{"formula": "wurtzite-derived N4WZn3", "case": "vacancy on the Zn sublattice, site 2a at 0 0.17 0", "xc": "r²SCAN with HSE06 band edges", "remark": "further charges may be stable", "transition level above valence band (-1/-2) [eV]": 0.76, "transition level below conduction band (-1/-2) [eV]": 3.08}
{"formula": "Ca2IrPd3Ge4", "sg": "P-4m2", "xc": "DFT (r2SCAN)", "electrons per atom (filled shells, Ir 5d)": 8.2, "band centre from the Fermi level (filled shells, Ir 5d) [eV]": -3.17, "electrons per atom (filled shells, Pd 4d)": 9.3, "band centre from the Fermi level (filled shells, Pd 4d) [eV]": -3.83, "electrons per atom (filled shells, Ge 4s)": 1.5, "band centre from the Fermi level (filled shells, Ge 4s) [eV]": -8.99}
{"formula": "LaO9Ta3", "sg": "P2_1/m", "case": "n-type carriers", "xc": "HSE06+SOC", "highest power factor over relaxation time (300 K) [×10¹⁰ W/(m K² s)]": 8.7, "highest power factor over relaxation time (600 K) [×10¹⁰ W/(m K² s)]": 22, "highest power factor over relaxation time (900 K) [×10¹⁰ W/(m K² s)]": 35}
{"formula": "YAu2Zn5", "sg": "Immm", "xc": "DFT (r2SCAN)", "states at Fermi level with spin-orbit coupling [per eV per atom]": 0.34}
{"formula": "V5AlC2", "sg": "Immm", "xc": "DFT (r2SCAN)", "bulk modulus [GPa]": 224}
{"formula": "CuTe2Y", "sg": "R3m", "case": "on the lattice of CuInTe2", "xc": "DFT (r2SCAN)", "lowest optical phonon at the zone centre (negative if imaginary) [cm⁻¹]": 15.44}
{"formula": "In3O6Sn", "sg": "R-3", "case": "(0001) surface", "xc": "DFT (r2SCAN)", "work function [eV]": 4.0}
{"formula": "HfSiS(001) [P4/nmm] contact on Cu2ZnSiS4(010) [Pmn2_1]", "xc": "r²SCAN+rVV10 with HSE06 band edges", "remark": "this method failed a lab check: a barrier's change between two metals on one substrate", "electron barrier [eV]": 1.52, "hole barrier [eV]": 1.18}
{"formula": "PtS2", "sg": "P6_3mc", "xc": "r²SCAN+rVV10", "rms displacement along one axis at 0 K (Pt) [Å]": 0.027, "rms displacement along one axis at 0 K (S) [Å]": 0.045}
{"formula": "CuNi2Ti2", "sg": "P4/mbm", "xc": "DFT (r2SCAN)", "absorption of a small sphere in water (400 to 700 nm) [μm²/μm³]": 11, "absorption of a small sphere in water (700 to 1350 nm) [μm²/μm³]": 5.2}
{"formula": "MgMnSi2O6", "sg": "C2/c", "case": "(110) surface, ending in O over Mn", "xc": "r²SCAN+U", "filled surface states above valence top [eV]": 0.37, "tensile surface stress averaged over directions [N/m]": 2.1}
{"formula": "C8H12N6O3", "sg": "P-1", "xc": "r²SCAN+rVV10", "distance to the next valence band [eV]": 0.02}
{"formula": "Ba3CdNb2O9", "sg": "P-3m1", "xc": "DFT (r2SCAN)", "energy above hull [meV/atom]": 0.0, "cohesive energy [eV/atom]": 6.01, "density [g/cm³]": 6.49}
{"formula": "AgIn3Mg12", "sg": "P4/mmm", "xc": "DFT (r2SCAN)", "formation energy [eV per atom]": -0.1}
{"formula": "La2RhGa4Sn2", "sg": "I4/mmm", "xc": "DFT (r2SCAN)", "interband ε2 (3 eV)": 17, "interband ε2 (5 eV)": 9.6}
{"formula": "As2F7Rb", "sg": "P1", "xc": "hybrid DFT (HSE06)", "calculated least direct gap [eV]": 6.48, "calculated band gap with spin-orbit coupling [eV]": 6.46}
{"formula": "AlBa2S4", "sg": "P2_1/m", "xc": "r²SCAN+rVV10", "interband ε2 (3 eV)": 0.09, "interband ε2 (5 eV)": 3.6}
{"formula": "cinnabar-type HgSe", "case": "n-type carriers", "xc": "HSE06+SOC", "highest power factor over relaxation time (with a coefficient of at least 100 microvolt per K, 300 K) [×10¹⁰ W/(m K² s)]": 3.2, "highest power factor over relaxation time (with a coefficient of at least 100 microvolt per K, 600 K) [×10¹⁰ W/(m K² s)]": 8.4, "highest power factor over relaxation time (with a coefficient of at least 100 microvolt per K, 900 K) [×10¹⁰ W/(m K² s)]": 20}
{"formula": "K4ZnPu3O12", "sg": "Im-3m", "xc": "r²SCAN+U", "energy above hull [meV/atom]": 71, "density [g/cm³]": 6.49}
{"formula": "CoGe2", "sg": "Cmce", "case": "(001) surface, ending in half a plane of Ge over Ge", "xc": "DFT (r2SCAN)", "surface energy [J/m²]": 1.5}
{"formula": "Mg2NiO3", "sg": "P-3m1", "xc": "HSE03", "calculated band gap [eV]": 4.8}
{"formula": "As3BiPd4Sr2", "sg": "P-4m2", "xc": "DFT (r2SCAN)", "unscreened plasma energy of free electrons [eV]": 3.83, "least unscreened plasma energy over polarisations [eV]": 3.00, "lowest plasmon [eV]": 13.06, "plasmonic quality −ε1/ε2 at 633 nm": 0.92, "sunlight absorbed by an opaque piece [%]": 40, "daylight through a 10 nm film [%]": 55}
{"formula": "Y6C2O2N", "sg": "C2/m", "xc": "DFT (r2SCAN)", "elastic constant (C44) [GPa]": 74.9, "elastic constant (C55) [GPa]": 78.6, "elastic constant (C66) [GPa]": 90.7, "elastic constant (C15) [GPa]": 6.0, "elastic constant (C25) [GPa]": -8.3, "elastic constant (C35) [GPa]": -0.3}
{"formula": "K2UO4", "sg": "I4/mmm", "case": "interstitial K", "xc": "r²SCAN with HSE06 band edges", "zero phonon line (hole capture at charge 0) [eV]": 2.81, "relaxation energy (hole capture at charge 0) [eV]": 0.35, "emission peak if radiative (hole capture at charge 0) [eV]": 2.46, "emission width at 300 K (hole capture at charge 0) [eV]": 0.32}
{"formula": "BiCaLi", "sg": "F-43m", "xc": "hybrid DFT (HSE06)", "calculated band gap [eV]": 1.9}
{"formula": "Cu3Au-type Ni3Pt", "case": "+1.5% biaxial strain in the (001) plane", "xc": "DFT-PBEsol", "lowest optical phonon at the zone centre (negative if imaginary) [cm⁻¹]": 149.8}
{"formula": "SrBe2As2", "sg": "P-3m1", "xc": "DFT (r2SCAN)", "electron mass (in the ab plane) [m_e]": 0.29, "electron mass (along c) [m_e]": 5.7}
{"formula": "AlCa2GaO5", "sg": "Cmc2_1", "xc": "DFT (r2SCAN)", "distance to the next valence band [eV]": 0.01}
{"formula": "Cd3Ga4PtSr2", "sg": "P-4m2", "xc": "r²SCAN+SOC", "density of states within about 0.2 eV of the Fermi level [states/eV per atom]": 0.414}
{"formula": "Co4GaLiO8", "sg": "R-3m", "xc": "r²SCAN+U", "share of the heat-carrying phonons' scattering that is by four-phonon collisions at 300 K by the Boltzmann equation in r2SCAN+U [%]": 1.7}
{"formula": "Ba(OH)2·H2O", "sg": "Pmc21", "case": "electrons", "xc": "r²SCAN+SOC", "Seebeck coefficient at 300 K (doping 1e+18 per cm³) [μV/K]": -408, "Seebeck coefficient at 300 K (doping 1e+19 per cm³) [μV/K]": -217, "Seebeck coefficient at 300 K (doping 1e+20 per cm³) [μV/K]": -71}
{"formula": "alpha-Na2S2", "sg": "P-62m", "xc": "HSE06+SOC", "undoped conductivity over relaxation time (900 K) [×10¹⁸ per Ω m s]": 0.00010}